{"formula": "TiGeO4", "sg": "I4_1md, No. 109", "xc": "r²SCAN", "calculated Kane energy of the transition across the least direct gap [eV]": 0.00}